DFT (PBEsol) gives a Cl atom occupying a Br lattice site (ClBr) (site 1 of 3) in Rb₂CuBr₃ (Pnma, no. 62) (on 1 of 24 sublattice sites) an energy of substitution of -0.27 eV.
HSE06 hybrid DFT gives a Na atom occupying an Y lattice site (NaY) (site 1 of 2) in C-type yttrium sesquioxide (on 1 of 16 sublattice sites) (remark: doubtful: it includes the strain energy of another functional's geometry) an energy of substitution of 11.01 eV.
r2SCAN+SOC gives a Sb atom occupying a S lattice site (SbS) in CdHg₃STe₃ (Amm2, no. 38) (on 1 of 4 sublattice sites) (remark: doubtful: it includes the strain energy of another functional's geometry) an energy of substitution of 0.99 eV.
r2SCAN meta-GGA gives a Li atom occupying an Ag lattice site (LiAg) (site 3 of 4) in Pt₃Ag₂ (P1, no. 1) (on 1 of 12 sublattice sites) an energy of substitution of -1.26 eV.
PET-OMat-S (machine-learned potential) predicts that La substituting for Ba (site 2 of 2) in Ba3ScNb2O9 (P-3m1) (1 in 6) has an energy of substitution of 0.02 eV.
r2SCAN meta-GGA gives a Bi atom occupying a S lattice site (BiS) (site 1 of 3) in wurtzstannite CZGeS (on 1 of 16 sublattice sites) an energy of substitution of 2.70 eV.
PET-OMat-S (machine-learned potential) predicts that Au substituting for Pd in ScPdP (P31m) (1 in 9) has an energy of substitution of 1.12 eV.
DFT (PBEsol) predicts that a Ga atom occupying an Al lattice site (GaAl) in Cu₇Al (Fm3̄m, no. 225) (on 1 of 4 sublattice sites) has an energy of substitution of 0.24 eV.
vdW-DF-C09 gives a Sr atom occupying a Ca lattice site (SrCa) (20-fold site) in Ca₃Pd₂Au₇ (C2/m, no. 12) (on 1 of 9 sublattice sites) (remark: doubtful: it includes the strain energy of another functional's geometry) an energy of substitution of -0.36 eV.
PET-OMat-S (machine-learned potential) gives a Bi atom occupying a Te lattice site (BiTe) (next to 3 Sc) in Sc₂GeSb₂Te₇ (P3̄m1, no. 164) (on 1 of 21 sublattice sites) (remark: doubtful: it includes the strain energy of another functional's geometry) an energy of substitution of 1.97 eV.
HSE06+D3(BJ) gives a Sb atom occupying a S lattice site (SbS) in IrSF (R3m, no. 160) (on 1 of 16 sublattice sites) (remark: doubtful: it includes the strain energy of another functional's geometry) an energy of substitution of 2.24 eV.
r2SCAN meta-GGA predicts that a Te atom occupying an As lattice site (TeAs) in In₂Ga₅As₂Sb₅ (Imm2, no. 44) (on 1 of 4 sublattice sites) (remark: doubtful) has an energy of substitution of 0.41 eV.
r2SCAN meta-GGA predicts that Zn substituting for Ge in V6IrGe (Pm-3) (1 in 4) has an energy of substitution of 1.16 eV.
HSE06 hybrid DFT gives Zn substituting for Ga in YPt6Ga (P4/mmm) (1 in 4) (remark: doubtful: it includes the strain energy of another functional's geometry) an energy of substitution of 0.56 eV.
r2SCAN meta-GGA predicts that an As atom occupying a Si lattice site (AsSi) (site 5 of 8) in Ge₃Si₈C (P3m1, no. 156) (on 1 of 32 sublattice sites) has an energy of substitution of 0.07 eV.
r2SCAN+rVV10 gives a Pt atom occupying a Ni lattice site (PtNi) in Sc₃NiZn₂ (C2/m, no. 12) (on 1 of 4 sublattice sites) an energy of substitution of -1.88 eV.